Formula; Space group; Theory; Result
Ca5Zn; P4/mmm; r²SCAN; "energy above hull 12 meV/atom; cohesive energy 2.05 eV/atom; states at Fermi level 1.14 per eV per atom; unenhanced Sommerfeld coefficient 16.08 mJ/(mol K²); density 2.01 g/cm³"
Tl3AcOs2O9; P-3m1; r²SCAN; "energy above hull 85 meV/atom; cohesive energy 4.87 eV/atom; states at Fermi level 0.42 per eV per atom; unenhanced Sommerfeld coefficient 14.8 mJ/(mol K²); density 10.14 g/cm³; formation energy with spin-orbit coupling -1.403 eV/atom"
LiYPt2Ge2; P-3m1; r²SCAN; "energy above hull 8 meV/atom; cohesive energy 5.07 eV/atom; states at Fermi level 0.47 per eV per atom; unenhanced Sommerfeld coefficient 6.66 mJ/(mol K²); density 9.95 g/cm³; formation energy with spin-orbit coupling -0.922 eV/atom"
La6As2SeS3; C2/m; r²SCAN+rVV10; "energy above hull 7 meV/atom; cohesive energy 5.86 eV/atom; states at Fermi level 0.41 per eV per atom; unenhanced Sommerfeld coefficient 11.5 mJ/(mol K²); density 5.92 g/cm³"
BaCaF; P4/nmm; r²SCAN+rVV10; "energy above hull 55 meV/atom; cohesive energy 3.87 eV/atom; states at Fermi level 0.27 per eV per atom; unenhanced Sommerfeld coefficient 1.95 mJ/(mol K²); density 3.17 g/cm³"
TaCrB; Pnma; r²SCAN; "energy above hull 71 meV/atom; cohesive energy 6.41 eV/atom; states at Fermi level 0.36 per eV per atom; unenhanced Sommerfeld coefficient 2.58 mJ/(mol K²); density 11.9 g/cm³; formation energy with spin-orbit coupling -0.538 eV/atom"
Ti6PdSb; Pm-3; r²SCAN; "energy above hull 4 meV/atom; cohesive energy 4.73 eV/atom; states at Fermi level 0.75 per eV per atom; unenhanced Sommerfeld coefficient 14.16 mJ/(mol K²); density 6.37 g/cm³; formation energy with spin-orbit coupling -0.388 eV/atom"
Y4ZnAl12; Im-3m; r²SCAN; "energy above hull 56 meV/atom; cohesive energy 3.99 eV/atom; states at Fermi level 0.38 per eV per atom; unenhanced Sommerfeld coefficient 15.3 mJ/(mol K²); density 3.80 g/cm³"
Pt2Ag6Au; C2/m; r²SCAN; "energy above hull 37 meV/atom; cohesive energy 3.58 eV/atom; states at Fermi level 0.27 per eV per atom; unenhanced Sommerfeld coefficient 5.67 mJ/(mol K²); density 13.61 g/cm³; formation energy with spin-orbit coupling -0.013 eV/atom"
Y6PtAu5; Immm; r²SCAN; "energy above hull 49 meV/atom; cohesive energy 4.94 eV/atom; states at Fermi level 0.55 per eV per atom; unenhanced Sommerfeld coefficient 15.6 mJ/(mol K²); density 10.44 g/cm³; formation energy with spin-orbit coupling -0.995 eV/atom"
ordered Zr0.2Ti0.8Ru; P4/mmm; r²SCAN; "energy above hull 27 meV/atom; cohesive energy 6.38 eV/atom; states at Fermi level 0.25 per eV per atom; unenhanced Sommerfeld coefficient 1.18 mJ/(mol K²); density 8.73 g/cm³"
La2Au4Zn3Ga; P-4m2; r²SCAN; "energy above hull 11 meV/atom; cohesive energy 3.53 eV/atom; states at Fermi level 0.62 per eV per atom; unenhanced Sommerfeld coefficient 14.6 mJ/(mol K²); density 10.67 g/cm³; formation energy with spin-orbit coupling -0.671 eV/atom"